Formula, Symmetry, Theory, Result
K2SrO2, "P-3m1, no. 164", DFT (PBEsol), unit cell volume (5 atoms) 119.7 Å³; volume per atom 23.93 Å³
cadmoselite (cadmium(II) selenide), -, hybrid DFT (HSE06), unit cell volume 116.1 Å³; number of formula units Z 2
SbF3 (Swarts reagent), "Cmcm, no. 63", r²SCAN+D3(BJ), unit cell volume (16 atoms) 229.3 Å³
PtCuSn2, "P-3m1, no. 164", DFT (r2SCAN), unit cell volume (4 atoms) 78.08 Å³